Crystal, Symmetry, Functional, Unit cell volume (Z = 2) [Å³]
Sr3Zr2TiO9, Cmmm, MACE-MPA-0 (machine-learned potential), 419.8